DFT results

Crystal; Symmetry; Functional; Remark; Net moment [μB per formula unit]
V3NbC2N2; Pmm2; r2SCAN-L; another spin order may be lower; 0.98